Formula	Symmetry	Case	experiment	Theory	Remark	Result
Ba3MgS4	Pm-3m	-	-	DFT (PBEsol)	doubtful	mean electronic relative permittivity 5.878; long-wavelength refractive index (mean over directions) 2.424
3C-gallium phosphide	-	-1% isotropic strain within the (111) plane	unstrained GaP (F-43m): electronic permittivity = 9.2 (single crystal), refractive index = 3.31 (visible)	PBE+D4	-	mean electronic relative permittivity 10.23; long-wavelength refractive index (mean over directions) 3.199
MoSSe	P63mc	-	-	PBE+D3(BJ)	-	mean electronic relative permittivity 13.73; long-wavelength refractive index (mean over directions) 3.705
Na4HCl3	Pm-3m	-	-	DFT (PBE)	-	mean electronic relative permittivity 2.606; long-wavelength refractive index (mean over directions) 1.614; birefringence (extraordinary less ordinary index) 0.000
ordered AlAs0.5Sb0.5	P-4m2	-	-	DFT (PBEsol)	doubtful	mean electronic relative permittivity 11.30; mean lattice thermal conductivity at 300 K 35.74 W/(m K); lattice thermal conductivity across the c axis at 300 K 37.72 W/(m K); lattice thermal conductivity along the c axis at 300 K 31.77 W/(m K); mean lattice thermal conductivity at 300 K with a single isotope of each element 36.33 W/(m K); long-wavelength refractive index (mean over directions) 3.362
HfO2 (hafnium oxide)	P42/nmc	-	HfO2 (phase not stated): electronic permittivity = 4 (refractive index squared)	DFT (PBEsol)	-	mean electronic relative permittivity 5.133
γ-silver iodide	-	-3% isotropic strain within the (001) plane	unstrained AgI (sphalerite, F-43m): refractive index = 2.22 (at 589 nm); unstrained AgI (zincblende, F-43m): electronic permittivity = 4.9	PBE+D4	doubtful	mean electronic relative permittivity 5.151; long-wavelength refractive index (mean over directions) 2.269
Na8S3O	Pm-3m	-	-	DFT (PBE)	-	mean electronic relative permittivity 3.522; long-wavelength refractive index (mean over directions) 1.877; birefringence (extraordinary less ordinary index) 0.000